DFT results

We ran r²SCAN on PdSnGe (C2/m) and found that its cell volume (Z = 48) is 2998 Å³.
We ran MACE-MPA-0 (machine-learned potential) on orthorhombic NaLaNi<sub>2</sub>O<sub>4</sub> (Amm2) and found that its cell volume (16 atoms) is 226.2 Å³.
We ran SCAN on Fe1 In1 Mn2 N1 (P4/mmm, No. 123) (remark: doubtful: it relaxed to a cell whose proportions differ from the given one's by over 8%) and found that its cell volume is 63.96 Å³ and its number of formula units Z is 1.
We ran DFT-LDA on orthorhombic Hf<sub>3</sub>SnO<sub>8</sub> (Amm2) and found that its cell volume (Z = 2) is 257.1 Å³.
We ran GGA-PBEsol on monoclinic Ga<sub>3</sub>Al<sub>3</sub>As<sub>2</sub>N<sub>4</sub> (Cm) and found that its cell volume is 333.6 Å³, its number of atoms in the cell is 24 and its volume per atom is 13.90 Å³.
We ran GGA-PBEsol on rhombohedral CsVCl<sub>6</sub> (R-3) and found that its cell volume (hexagonal axes, 24 atoms) is 641.6 Å³.
We ran GGA-PBEsol on Ta3Mo5 (Fmmm) and found that its cell volume (Z = 4) is 514.2 Å³ and its volume per atom is 16.07 Å³.
When Sr2Fe2O5 (Cc) is calculated with PBE+U, the cell volume (36 atoms) is 505.1 Å³.
When Ge5SSe3Te (I4mm) is calculated with r²SCAN, the cell volume is 467.4 Å³ and the number of atoms in the cell is 20.
We ran r²SCAN+rVV10 on orthorhombic ScNiSn (Pnma) and found that its cell volume (12 atoms) is 213.5 Å³.
When MgCd2Sn (P4/mmm) is calculated with WC, the cell volume is 88.56 Å³, the number of atoms in the cell is 4 and the volume per atom is 22.14 Å³.
When orthorhombic Cu<sub>7</sub>As (Pmmn) is calculated with r²SCAN+rVV10, the cell volume is 200.2 Å³ and the number of atoms in the cell is 16.